* monoclinic AlBiO3 (space group C2/m, #12), -1% biaxial strain in the (001) plane: MS1 volume 12.2 Å³/atom
* tetragonal CaTaNbIr2 (space group I-4m2, #119): r2SCAN resistivity times mean free path along worst axis 19.3 ×10⁻¹⁶ Ω m²
* tetragonal Cs2PbCl2At2 (space group I4/mmm, #139), (100) facet, 14.1 Å film: HSE06 theoretical band gap 3.04 eV
* tetragonal Ag2ScGaS4 (space group I-42m, #121): WC electron effective mass 0.71 m_e
* cinnabar-type mercuric oxide: r2SCAN+rVV10 and r2SCAN strongest Raman line 385 cm-1, strongest Raman line percent of area 67, strongest Raman line efficiency 4300 ×10⁻⁹ per cm per sr, total Raman efficiency 6500 ×10⁻⁹ per cm per sr, mean electronic permittivity 5.71
* orthorhombic Mo2RhIr (space group Pmm2, #25): r2SCAN resistivity times mean free path along worst axis 7.85 ×10⁻¹⁶ Ω m²
* orthorhombic Y4Pd3Zn (space group Pmm2, #25): r2SCAN mean Bader basin volume (Y) 16.9 Å³, mean Bader basin volume (Pd) 29.1 Å³, mean Bader basin volume (Zn) 26.2 Å³
* InAlPSb (space group P-4m2): mBEEF hole mass (harmonic mean over directions) 0.190 m_e
* rhombohedral Zn3In2Se6 (space group R3, #146): r2SCAN+rVV10 (remark: without LO-TO splitting) highest zone-center phonon 238 cm-1
* C15 ZrV2: r2SCAN permittivity at 633 nm (ε1) -0.72, permittivity at 633 nm (ε2) 35
* rhombohedral ordered MgHf0.5Ti0.5 (space group R3m, #160): r2SCAN width of hyperbolic range 0.00 eV, mean interband ε2 from 800 to 2500 nm 56
* tetragonal YHfSb (space group P4/nmm, #129): PET-OMat-S (machine-learned potential) volume 25.2 Å³/atom
* cubic K4MgNp3O12 (space group Im-3m, #229): r2SCAN sizes of spin moments (with spin-orbit coupling, Np) 0.91 μB
* orthorhombic SrCa2Ga2Si2 (space group Immm, #71): r2SCAN field gradient Vzz (Si) 1.37 ×10²¹ V/m², field gradient's asymmetry (Si) 0.48
* orthorhombic V2Rh5Si (space group Pbam, #55): r2SCAN electrons per atom (filled shells, V 3d) 3.7, band centre from the Fermi level (filled shells, V 3d) -2.58 eV, electrons per atom (filled shells, Rh 4d) 8.3, band centre from the Fermi level (filled shells, Rh 4d) -3.29 eV, electrons per atom (filled shells, Si 3p) 2.8, band centre from the Fermi level (filled shells, Si 3p) -4.79 eV
* film of cubic Co(111) on cubic Rb2TeCl6(111): r2SCAN+rVV10 (remark: this method failed a lab check: work of separation) work of separation 0.756 J/m²
* orthorhombic LiMnSnS4 (space group Imma, #74): r2SCAN formation energy -0.89 eV/atom
* tetragonal MoRuZn (space group I4mm, #107): r2SCAN field gradient Vzz (Mo) 2.76 ×10²¹ V/m², field gradient's asymmetry (Mo) 0.00, quadrupole coupling size (Mo) 1.47 MHz, highest NQR line (Mo) 0.441 MHz, field gradient Vzz (Ru) -5.03 ×10²¹ V/m², field gradient's asymmetry (Ru) 0.00
* monoclinic Ca3LaCr2Ti2O12 (space group Pm, #6): r2SCAN+U magnetic moment 0.00 μB/atom
* cubic ordered In0.125Ga0.875As (space group F-43m, #216), interstitial hydrogen atom: r2SCAN with HSE06 band edges transition level above valence band (+1/-1) 0.76 eV, transition level below conduction band (+1/-1) 0.29 eV
* trigonal Rb2GdYTe4 (space group P-3m1, #164): r2SCAN+rVV10 energy above hull 3 meV/atom, cohesive energy 4.18 eV/atom, density 5.19 g/cm³, formation energy with spin-orbit coupling -1.636 eV/atom
* Sc2InY2N5 (space group C2/m): r2SCAN formation energy -1.60 eV/atom
* Pu2VCl8 (space group C2/m): r2SCAN+U+rVV10 magnetisation 0.55 T
* Pm-3m Ba3SnO(100) on P4/mmm MnGa(001): r2SCAN+rVV10 work of separation 1.72 J/m², shortest distance across 3.59 Å, contact potential -2.18 eV